| Compound | Symmetry | Theory | Strain at the best match to GaN(0001) that keeps its symmetry [%] | Smallest cell that fits GaN(0001) within 2% [Å²] | Strain at the best simple match to GaN(0001) that keeps its symmetry [%] | Strain at the best simple match to GaN(0001) [%] |
|---|---|---|---|---|---|---|
| NiTaB | P-62m | r2SCAN | 6.1 | 246 | 6.1 | 6.1 |